Calculated properties

Sc4GeTe4 [C2/m] / r2SCAN+rVV10 / square root of the a-axis mean-square displacement of Sc at 298 K 0.091 Å / r.m.s. amplitude of vibration of scandium parallel to the b axis at 298 K 0.090 Å / u_rms of Sc along c at 298 K 0.092 Å / square root of the a-axis mean-square displacement of Ge at 298 K 0.081 Å / r.m.s. amplitude of vibration of germanium parallel to the b axis at 298 K 0.078 Å / u_rms of Ge along c at 298 K 0.081 Å
ScCoB4 [Pbam] / r2SCAN / square root of the a-axis mean-square displacement of B at 298 K 0.057 Å / r.m.s. amplitude of vibration of boron parallel to the b axis at 298 K 0.057 Å / u_rms of B along c at 298 K 0.067 Å
BaFe2O4 [Cmc2_1] / r2SCAN+U / square root of the a-axis mean-square displacement of O at 298 K 0.115 Å / r.m.s. amplitude of vibration of oxygen parallel to the b axis at 298 K 0.105 Å / u_rms of O along c at 298 K 0.110 Å
α-Sr2VO4 [I4/mmm] / r2SCAN+U / u_rms of Sr along c at 298 K 0.066 Å / √⟨u_⊥c²⟩ of Sr at 298 K 0.083 Å / u_rms of V along c at 298 K 0.070 Å / √⟨u_⊥c²⟩ of V at 298 K 0.056 Å / u_rms of O along c at 298 K 0.081 Å / √⟨u_⊥c²⟩ of O at 298 K 0.089 Å
LaNbO4 [P2/c] / r2SCAN / square root of the a-axis mean-square displacement of O at 298 K 0.084 Å / r.m.s. amplitude of vibration of oxygen parallel to the b axis at 298 K 0.086 Å / u_rms of O along c at 298 K 0.087 Å
CaAgBi [P6_3mc] / r2SCAN+rVV10 / u_rms of Ca along c at 298 K 0.108 Å / √⟨u_⊥c²⟩ of Ca at 298 K 0.116 Å / u_rms of Ag along c at 298 K 0.152 Å / √⟨u_⊥c²⟩ of Ag at 298 K 0.117 Å / u_rms of Bi along c at 298 K 0.100 Å / √⟨u_⊥c²⟩ of Bi at 298 K 0.096 Å
Ag5(PO4)Se [P4/nmm] / r2SCAN / u_rms of Ag along c at 298 K 0.119 Å / √⟨u_⊥c²⟩ of Ag at 298 K 0.140 Å / u_rms of P along c at 298 K 0.101 Å / √⟨u_⊥c²⟩ of P at 298 K 0.086 Å / u_rms of O along c at 298 K 0.121 Å / √⟨u_⊥c²⟩ of O at 298 K 0.106 Å
BaCu2SnS4 [P3_121] / r2SCAN / u_rms of Ba along c at 298 K 0.101 Å / √⟨u_⊥c²⟩ of Ba at 298 K 0.108 Å / u_rms of Cu along c at 298 K 0.132 Å / √⟨u_⊥c²⟩ of Cu at 298 K 0.127 Å / u_rms of Sn along c at 298 K 0.092 Å / √⟨u_⊥c²⟩ of Sn at 298 K 0.093 Å
BaCo2(PO4)2 [R-3] / r2SCAN+U / u_rms of O along c at 298 K 0.097 Å / √⟨u_⊥c²⟩ of O at 298 K 0.083 Å
MnPtGeO6 [P-31c] / r2SCAN+U / u_rms of O along c at 298 K 0.068 Å / √⟨u_⊥c²⟩ of O at 298 K 0.063 Å
tetragonal WSi2 [I4/mmm] / r2SCAN / u_rms of W along c at 298 K 0.041 Å / √⟨u_⊥c²⟩ of W at 298 K 0.043 Å / u_rms of Si along c at 298 K 0.053 Å / √⟨u_⊥c²⟩ of Si at 298 K 0.060 Å
Ca2RuO4 [Pbca] / r2SCAN / square root of the a-axis mean-square displacement of O at 298 K 0.090 Å / r.m.s. amplitude of vibration of oxygen parallel to the b axis at 298 K 0.087 Å / u_rms of O along c at 298 K 0.079 Å
Sr2Cu(PO4)2 [C2/m] / r2SCAN / square root of the a-axis mean-square displacement of Sr at 298 K 0.083 Å / r.m.s. amplitude of vibration of strontium parallel to the b axis at 298 K 0.095 Å / u_rms of Sr along c at 298 K 0.090 Å / square root of the a-axis mean-square displacement of Cu at 298 K 0.078 Å / r.m.s. amplitude of vibration of copper parallel to the b axis at 298 K 0.069 Å / u_rms of Cu along c at 298 K 0.097 Å
SrFe3O(PO4)3 [P2_1/m] / r2SCAN+U / square root of the a-axis mean-square displacement of P at 298 K 0.085 Å / r.m.s. amplitude of vibration of phosphorus parallel to the b axis at 298 K 0.065 Å / u_rms of P along c at 298 K 0.069 Å / square root of the a-axis mean-square displacement of O at 298 K 0.109 Å / r.m.s. amplitude of vibration of oxygen parallel to the b axis at 298 K 0.096 Å / u_rms of O along c at 298 K 0.096 Å
low-temperature monoclinic BaBiO3 [P2_1/c] / r2SCAN / square root of the a-axis mean-square displacement of Ba at 298 K 0.096 Å / r.m.s. amplitude of vibration of barium parallel to the b axis at 298 K 0.111 Å / u_rms of Ba along c at 298 K 0.097 Å / square root of the a-axis mean-square displacement of Bi at 298 K 0.069 Å / r.m.s. amplitude of vibration of bismuth parallel to the b axis at 298 K 0.071 Å / u_rms of Bi along c at 298 K 0.069 Å
Ho2NiB4O10 [P2_1/c] / r2SCAN+U / square root of the a-axis mean-square displacement of Ho at 298 K 0.059 Å / r.m.s. amplitude of vibration of holmium parallel to the b axis at 298 K 0.054 Å / u_rms of Ho along c at 298 K 0.052 Å / square root of the a-axis mean-square displacement of Ni at 298 K 0.055 Å / r.m.s. amplitude of vibration of nickel parallel to the b axis at 298 K 0.065 Å / u_rms of Ni along c at 298 K 0.054 Å
Sc5Sb3S [P63/mcm] / r2SCAN / u_rms of Sc along c at 298 K 0.096 Å / √⟨u_⊥c²⟩ of Sc at 298 K 0.080 Å / u_rms of Sb along c at 298 K 0.093 Å / √⟨u_⊥c²⟩ of Sb at 298 K 0.072 Å / u_rms of S along c at 298 K 0.074 Å / √⟨u_⊥c²⟩ of S at 298 K 0.082 Å
Ba2Mg2CuP3 [P63/mmc] / r2SCAN / u_rms of Ba along c at 298 K 0.095 Å / √⟨u_⊥c²⟩ of Ba at 298 K 0.093 Å / u_rms of Mg along c at 298 K 0.090 Å / √⟨u_⊥c²⟩ of Mg at 298 K 0.094 Å / u_rms of Cu along c at 298 K 0.095 Å / √⟨u_⊥c²⟩ of Cu at 298 K 0.116 Å
SrTb2O4 [Pnma] / r2SCAN / square root of the a-axis mean-square displacement of Sr at 298 K 0.083 Å / r.m.s. amplitude of vibration of strontium parallel to the b axis at 298 K 0.079 Å / u_rms of Sr along c at 298 K 0.082 Å / square root of the a-axis mean-square displacement of Tb at 298 K 0.069 Å / r.m.s. amplitude of vibration of terbium parallel to the b axis at 298 K 0.059 Å / u_rms of Tb along c at 298 K 0.066 Å
kröhnkite-type Na2Mn(SO4)2·2H2O / r2SCAN+U / square root of the a-axis mean-square displacement of H at 298 K 0.176 Å / r.m.s. amplitude of vibration of hydrogen parallel to the b axis at 298 K 0.157 Å / u_rms of H along c at 298 K 0.180 Å / square root of the a-axis mean-square displacement of S at 298 K 0.099 Å / r.m.s. amplitude of vibration of sulfur parallel to the b axis at 298 K 0.102 Å / u_rms of S along c at 298 K 0.090 Å
Sc5Te3 [P6_3/mcm] / r2SCAN / u_rms of Sc along c at 298 K 0.099 Å / √⟨u_⊥c²⟩ of Sc at 298 K 0.093 Å / u_rms of Te along c at 298 K 0.089 Å / √⟨u_⊥c²⟩ of Te at 298 K 0.083 Å
La2InGaO6 [P21/c] / r2SCAN / square root of the a-axis mean-square displacement of La at 298 K 0.073 Å / r.m.s. amplitude of vibration of lanthanum parallel to the b axis at 298 K 0.074 Å / u_rms of La along c at 298 K 0.073 Å / square root of the a-axis mean-square displacement of In at 298 K 0.062 Å / r.m.s. amplitude of vibration of indium parallel to the b axis at 298 K 0.062 Å / u_rms of In along c at 298 K 0.063 Å
ganomalite (Ca5Pb9MnSi9O33) / r2SCAN+U / u_rms of Ca along c at 298 K 0.078 Å / √⟨u_⊥c²⟩ of Ca at 298 K 0.108 Å / u_rms of Pb along c at 298 K 0.096 Å / √⟨u_⊥c²⟩ of Pb at 298 K 0.117 Å / u_rms of Mn along c at 298 K 0.078 Å / √⟨u_⊥c²⟩ of Mn at 298 K 0.089 Å
olivine-type Mg2SiS4 / r2SCAN / square root of the a-axis mean-square displacement of S at 298 K 0.094 Å / r.m.s. amplitude of vibration of sulfur parallel to the b axis at 298 K 0.094 Å / u_rms of S along c at 298 K 0.085 Å
La(CN2)F [Cmcm] / r2SCAN / square root of the a-axis mean-square displacement of N at 298 K 0.100 Å / r.m.s. amplitude of vibration of nitrogen parallel to the b axis at 298 K 0.082 Å / u_rms of N along c at 298 K 0.096 Å / square root of the a-axis mean-square displacement of F at 298 K 0.106 Å / r.m.s. amplitude of vibration of fluorine parallel to the b axis at 298 K 0.111 Å / u_rms of F along c at 298 K 0.107 Å
Li6CuB4O10 [P-1] / r2SCAN / square root of the a-axis mean-square displacement of Li at 298 K 0.122 Å / r.m.s. amplitude of vibration of lithium parallel to the b axis at 298 K 0.115 Å / u_rms of Li along c at 298 K 0.109 Å / square root of the a-axis mean-square displacement of Cu at 298 K 0.109 Å / r.m.s. amplitude of vibration of copper parallel to the b axis at 298 K 0.089 Å / u_rms of Cu along c at 298 K 0.072 Å
BaCaMgAs2 [Cmc2_1] / r2SCAN+rVV10 / square root of the a-axis mean-square displacement of Ba at 298 K 0.101 Å / r.m.s. amplitude of vibration of barium parallel to the b axis at 298 K 0.097 Å / u_rms of Ba along c at 298 K 0.127 Å / square root of the a-axis mean-square displacement of Ca at 298 K 0.099 Å / r.m.s. amplitude of vibration of calcium parallel to the b axis at 298 K 0.111 Å / u_rms of Ca along c at 298 K 0.091 Å
AuAlTe2 [Ibam] / r2SCAN+rVV10 / square root of the a-axis mean-square displacement of Te at 298 K 0.118 Å / r.m.s. amplitude of vibration of tellurium parallel to the b axis at 298 K 0.132 Å / u_rms of Te along c at 298 K 0.123 Å
LiHo3Ge2O8F2 [C2/c] / r2SCAN / square root of the a-axis mean-square displacement of F at 298 K 0.096 Å / r.m.s. amplitude of vibration of fluorine parallel to the b axis at 298 K 0.095 Å / u_rms of F along c at 298 K 0.113 Å
ilmenite-type LiAsO3 [R-3] / r2SCAN / u_rms of Li along c at 298 K 0.123 Å / √⟨u_⊥c²⟩ of Li at 298 K 0.112 Å / u_rms of As along c at 298 K 0.073 Å / √⟨u_⊥c²⟩ of As at 298 K 0.055 Å / u_rms of O along c at 298 K 0.081 Å / √⟨u_⊥c²⟩ of O at 298 K 0.070 Å
SrZnAsF [P4/nmm] / r2SCAN / u_rms of Sr along c at 298 K 0.100 Å / √⟨u_⊥c²⟩ of Sr at 298 K 0.092 Å / u_rms of Zn along c at 298 K 0.114 Å / √⟨u_⊥c²⟩ of Zn at 298 K 0.103 Å / u_rms of As along c at 298 K 0.095 Å / √⟨u_⊥c²⟩ of As at 298 K 0.090 Å
MgZnSi2O6 [C2/c] / r2SCAN / square root of the a-axis mean-square displacement of Si at 298 K 0.063 Å / r.m.s. amplitude of vibration of silicon parallel to the b axis at 298 K 0.069 Å / u_rms of Si along c at 298 K 0.061 Å / square root of the a-axis mean-square displacement of O at 298 K 0.079 Å / r.m.s. amplitude of vibration of oxygen parallel to the b axis at 298 K 0.092 Å / u_rms of O along c at 298 K 0.079 Å